Calculated properties

1. Ca1 Mn1 O3 (space group Pnma), for T = 300 K: r2SCAN+U median mean free path (MFP) of heat-conducting phonons 41 nm, median vg of heat-carrying phonons 4.3 km s⁻¹, median τ of heat-carrying phonons 7.8 ps
2. La2 O7 Sn2 (space group Fd-3m), electrons: r2SCAN + spin-orbit coupling S at carrier concentration 1e+18 cm⁻³ and T = 300 K -362 uV/K, S at carrier concentration 1e+19 cm⁻³ and T = 300 K -176 uV/K, S at carrier concentration 1e+20 cm⁻³ and T = 300 K -51 uV/K
3. Hf2TiIn (space group I4/mmm): r2SCAN real dielectric function ε1(633 nm) 0.25, Im(ε) at 633 nm 23
4. Al4 C1 O4 (space group Cmc21), electrons: r2SCAN + spin-orbit coupling (S²σ/τ)_max at T = 600 K 7.2 ×10¹⁰ W/(m K² s), (S²σ/τ)_max at T = 900 K 13 ×10¹⁰ W/(m K² s)
5. F4 Pd1 Ra1 (space group Cmc21): r2SCAN me* along a 2.4 m₀, me*[001] 8.1 m₀
6. Sr3SeS2 (space group Immm), holes: HSE06 + spin-orbit coupling maximum power factor divided by relaxation time at 600 K with a Seebeck coefficient magnitude of at least 100 μV/K 22 ×10¹⁰ W/(m K² s)
7. Ag2 Hg1 Se4 Si1 (space group I-42m): r2SCAN+rVV10 number of 4d electrons per silver atom in filled states 9.8, barycentre of the filled part of the Ag 4d band referenced to the valence band edge Ev -3.40 eV, number of 5d electrons per mercury atom in filled states 10, barycentre of the filled part of the Hg 5d band referenced to the valence band edge Ev -6.89 eV, number of 3p electrons per silicon atom in filled states 2.2, number of 4p electrons per selenium atom in filled states 4.7
8. LaYAuZn (space group F-43m), neutral La-on-Au antisite, 32-atom cell: r2SCAN average outward breathing displacement of the defect's nearest neighbours 0.120 Å, maximum displacement of a host atom from its unrelaxed position 0.312 Å